When the (01-1) surface of Co2P3O10 [P-1] (ending in O over Co2O3) is calculated with r²SCAN+U, the surface formation energy is 0.2 J m-2.